ScBO3 in P-1
functional: DFT (r2SCAN)
net magnetic moment: 0.00 μB per formula unit

Bi2S3 in C2/c
functional: r2SCAN+rVV10
net magnetic moment: 0.00 μB per formula unit

FeCo4Pt6Ni in Pmm2
functional: DFT (LDA)
remark: another spin order may be lower
net magnetic moment: 12.52 μB per formula unit

TiRuO4 in Cmmm
functional: RPBE
remark: other calculations of this phase find no net moment
net magnetic moment: 1.45 μB per formula unit